Task: estimate the r²SCAN result for Sm3TaO7 (Ama2) (remark: without LO-TO splitting).
Answer: highest zone-center phonon frequency 859 cm⁻¹